Computed values

We ran r²SCAN+rVV10 on AlZn₃NaSe₅ [P2₁2₁2₁] and found that its volume of the conventional unit cell is 901.6 Å³ and its number of formula units Z is 4.
When Ru₂MoNb₃ [P4/mmm] is calculated with MACE-MPA-0 (machine-learned potential), the volume of the conventional unit cell (Z = 1) is 98.56 Å³.
When L21 InCu₂Lu is calculated with PBEsol, the volume of the conventional unit cell (16 atoms) is 268.1 Å³.
When trititanium aluminide [Pmmn] is calculated with r²SCAN+D3(BJ)+SOC, the volume of the conventional unit cell (Z = 2) is 130.4 Å³.
When Sn₂Hg₂AsSb₃ [P1] is calculated with PBEsol, the volume of the conventional unit cell (8 atoms) is 262.0 Å³.
When MnCr2WO8 [Cmmm] is calculated with r2SCAN (remark: not the ground state), the volume of the conventional unit cell is 242.2 Å³ and the number of formula units Z is 2.
When Ag(C₄H₆N₂S)(NO₃) [P2₁] is calculated with r²SCAN+rVV10, the volume of the conventional unit cell (36 atoms) is 384.5 Å³.
We ran PET-OMat-S (machine-learned potential) on GeSi₇ [P4̄m2] and found that its volume of the conventional unit cell is 166.2 Å³ and its number of atoms in the cell is 8.
When InPd₃ [Pm3̄m] is calculated with PBEsol, the volume of the conventional unit cell is 62.60 Å³, the number of formula units Z is 1 and the volume per atom is 15.65 Å³.
We ran r2SCAN on VOsNa₂O₆ [P2₁/c] and found that its volume of the conventional unit cell is 210.0 Å³, its number of atoms in the cell is 20 and its volume per atom is 10.50 Å³.
We ran LDA on Au₃Ca₄Sb [I4/mmm] and found that its volume of the conventional unit cell (Z = 2) is 366.9 Å³ and its volume per atom is 22.93 Å³.
We ran vdW-DF-cx on HfTaS₃Se [P3m1] and found that its volume of the conventional unit cell is 124.5 Å³ and its number of atoms in the cell is 6.
We ran EAM (force field) on Cu₂Ni [Cmcm] and found that its volume of the conventional unit cell is 140.6 Å³ and its number of formula units Z is 4.
We ran r²SCAN+rVV10 on CdMg₂Te₃ [Cmc2₁] and found that its volume of the conventional unit cell (24 atoms) is 811.2 Å³ and its volume per atom is 33.80 Å³.
When Se2MoO9 [Cmmm] is calculated with PET-MAD-S 1.6 (machine-learned potential), the volume of the conventional unit cell is 307.4 Å³ and the number of formula units Z is 2.
We ran r²SCANh on Nb₇Ti₄Zr₇TlCs₄O₄₂ [P1] and found that its volume of the conventional unit cell is 1112 Å³ and its number of atoms in the cell is 65.